Nb2BN in Cmcm
functional: r2SCAN
remark: metallic, and in good metals electrons carry most of the heat
Wiedemann–Franz electronic thermal conductivity at 300 K: 31 W/(m·K)
B/G ratio: 1.60
speed of longitudinal sound waves: 8.33 km s⁻¹
transverse sound velocity: 4.87 km s⁻¹
average sound velocity: 5.40 km s⁻¹
θ_D: 721 K
glass limit of κ_lat: 2.0 W/(m·K)

GaCu2Ca2 in Immm
functional: r2SCAN
remark: metallic, and in good metals electrons carry most of the heat
Wiedemann–Franz electronic thermal conductivity at 300 K: 38 W/(m·K)
B/G ratio: 1.92
speed of longitudinal sound waves: 4.56 km s⁻¹
transverse sound velocity: 2.53 km s⁻¹
average sound velocity: 2.82 km s⁻¹
θ_D: 306 K
glass limit of κ_lat: 0.71 W/(m·K)

InNi2Er4Ge4 in C2/m
functional: r2SCAN
remark: metallic, and in good metals electrons carry most of the heat
Wiedemann–Franz electronic thermal conductivity at 300 K: 16 W/(m·K)
B/G ratio: 1.57
speed of longitudinal sound waves: 4.44 km s⁻¹
transverse sound velocity: 2.60 km s⁻¹
average sound velocity: 2.89 km s⁻¹
θ_D: 321 K
glass limit of κ_lat: 0.75 W/(m·K)

CoW2B2 in Immm
functional: r2SCAN
remark: metallic, and in good metals electrons carry most of the heat
Wiedemann–Franz electronic thermal conductivity at 300 K: 41 W/(m·K)
B/G ratio: 1.57
speed of longitudinal sound waves: 6.72 km s⁻¹
transverse sound velocity: 3.94 km s⁻¹
average sound velocity: 4.37 km s⁻¹
θ_D: 601 K
glass limit of κ_lat: 1.7 W/(m·K)

Ni2ThB2C in I4/mmm
functional: r2SCAN
remark: metallic, and in good metals electrons carry most of the heat
Wiedemann–Franz electronic thermal conductivity at 300 K: 27 W/(m·K)
B/G ratio: 2.80
speed of longitudinal sound waves: 5.67 km s⁻¹
transverse sound velocity: 2.79 km s⁻¹
average sound velocity: 3.13 km s⁻¹
θ_D: 414 K
glass limit of κ_lat: 1.2 W/(m·K)

Sm2Pd2Cd in P4/mbm
functional: r2SCAN
remark: metallic, and in good metals electrons carry most of the heat
Wiedemann–Franz electronic thermal conductivity at 300 K: 17 W/(m·K)
B/G ratio: 2.83
speed of longitudinal sound waves: 3.68 km s⁻¹
transverse sound velocity: 1.80 km s⁻¹
average sound velocity: 2.03 km s⁻¹
θ_D: 213 K
glass limit of κ_lat: 0.50 W/(m·K)

ZnNi5Se in P4/mmm
functional: r2SCAN
remark: metallic, and in good metals electrons carry most of the heat
PBEsol Wiedemann-Franz electronic thermal conductivity κ_el at 300 K: 27 W/(m·K)
B/G ratio: 2.50
speed of longitudinal sound waves: 5.54 km s⁻¹
transverse sound velocity: 2.83 km s⁻¹
average sound velocity: 3.17 km s⁻¹
θ_D: 412 K
glass limit of κ_lat: 1.2 W/(m·K)

InPtCu2 in P4/mmm
functional: r2SCAN
remark: metallic, and in good metals electrons carry most of the heat
Wiedemann–Franz electronic thermal conductivity at 300 K: 82 W/(m·K)
B/G ratio: 3.30
speed of longitudinal sound waves: 4.23 km s⁻¹
transverse sound velocity: 1.96 km s⁻¹
average sound velocity: 2.21 km s⁻¹
θ_D: 269 K
glass limit of κ_lat: 0.76 W/(m·K)